| Compound | Space group | Functional | States at the Fermi level [per eV per atom] |
|---|---|---|---|
| Bi3PtSr | Pmn2_1, No. 31 | r²SCAN+rVV10 | 0.42 |
| TaCuSr2S5 | Cmc2_1, No. 36 | r2SCAN | 0.091 |
| Y9La10S27 | C2/m, No. 12 | r2SCAN | 0.10 |
| Pt6NiSb | Fmmm, No. 69 | r2SCAN | 0.87 |
| V4Eu3CaO12 | Pm, No. 6 | r²SCAN+U | 0.64 |
| NiVB3 | Cmcm, No. 63 | r2SCAN | 0.37 |
| Al12Zn3Ge | P4/mmm, No. 123 | r2SCAN | 0.35 |
| Al2AgBa | Cmcm, No. 63 | r2SCAN | 0.47 |
| Ga2PtZr | Cmcm, No. 63 | r2SCAN | 0.33 |
| ZnSc2As | Amm2, No. 38 | r2SCAN | 0.60 |
| MoPd5Au4 | P4/mmm | r2SCAN | 0.53 |
| Sn2PtSr | P2_1/m, No. 11 | r2SCAN | 0.40 |
| Au6Sr5Ba | Cmmm, No. 65 | r2SCAN | 0.66 |
| TbMnB4 | Pbam | r2SCAN | 0.25 |
| Ga5Ba6O | R-3c, No. 167 | r2SCAN | 0.40 |
| Ag6RhBa8 | R-3, No. 148 | r2SCAN | 0.65 |
| In5YLa4 | P4/mmm, No. 123 | r2SCAN | 0.43 |
| Ti3InS6 | P-3m1, No. 164 | r²SCAN+rVV10 | 0.31 |
| CoLa2C | Immm, No. 71 | r²SCAN+rVV10 | 0.77 |
| YTaIr2Al | I-4m2 | r2SCAN | 1.03 |
| Y3Ru4Al12 | P63/mmc | r2SCAN | 0.39 |
| TaZr3 | Pmmn, No. 59 | r2SCAN | 0.86 |
| Pt6PdCa3B2 | R-3m, No. 166 | r2SCAN | 0.18 |
| Mg2PdPt9 | P4/mmm | r2SCAN | 0.82 |
| SrMg2Al2 | I4/mmm | r2SCAN | 0.51 |
| Ca3Ge5 | P-62m, No. 189 | r2SCAN | 0.36 |
| Hf3C2S | P6_3/mmc, No. 194 | r2SCAN | 0.15 |
| RhCaGe | P4/nmm, No. 129 | r2SCAN | 0.48 |
| CrMn4Se8 | R-3m, No. 166 | r2SCAN | 0.30 |
| Ga3AuPd | Immm, No. 71 | r2SCAN | 0.31 |
| Al2Ag3Mg3 | Immm, No. 71 | r2SCAN | 0.27 |
| Nb10Si6C | P-31m, No. 162 | r2SCAN | 0.51 |